compound & space group & system & method & result \\
\hline
CeO₈Rb₃V₂ & P3̄m1 & - & hybrid DFT (HSE06) & calculated band gap 2.7 eV \\
Pt₃Se₈Ta₂ & Pbam & platinum-on-tantalum antisite defect, growth conditions giving the lowest defect formation energy & r²SCAN with HSE06 band edges & formation energy with Fermi level at valence band top (charge -3) 6.06 eV \\